Calculated properties

Within r2SCAN meta-GGA, ScHf₄NbSi₄ (space group P4/m) is found to have a total spin mag. moment incl. SO coupling of 0.41 μB per formula unit.

Within r2SCAN+U+rVV10, V₃WO₄(PO₄)₄ (space group P2) is found to have a total spin mag. moment incl. SO coupling of 1.00 μB per formula unit.

Hf₃RuAl₃Si₂ (space group P6̄2m) was studied in r2SCAN meta-GGA, where its total spin mag. moment incl. SO coupling equals 0.00 μB per formula unit.

Hf₈Co₃Cu (space group C222) was studied in r2SCAN meta-GGA, where its total spin mag. moment incl. SO coupling equals 1.01 μB per formula unit.

Within r2SCAN meta-GGA, Rb₆PaO₆ (space group R3̄) is found to have a total spin mag. moment incl. SO coupling of 0.97 μB per formula unit.

Zr₂Bi (space group Cmcm) was studied in r2SCAN meta-GGA, where its total spin mag. moment incl. SO coupling equals 0.52 μB per formula unit.

La3NiPt (space group C2/m) was studied in r2SCAN meta-GGA, where its total spin mag. moment incl. SO coupling equals 0.38 μB per formula unit.

Within r2SCAN+rVV10, RbNiPaTe₄ (space group P2₁/m) is found to have a total spin mag. moment incl. SO coupling of 0.13 μB per formula unit.

Bi₄Mg(P₂O₇)₄ (space group P1) was studied in r2SCAN meta-GGA, where its total spin mag. moment incl. SO coupling equals 1.19 μB per formula unit.

Within r2SCAN+rVV10, Y10NiSb5 (space group Pmc21) is found to have a total spin mag. moment incl. SO coupling of 2.34 μB per formula unit.

Within r2SCAN meta-GGA, PbRh₃O₆ (space group Cmmm) is found to have a total spin mag. moment incl. SO coupling of 0.27 μB per formula unit.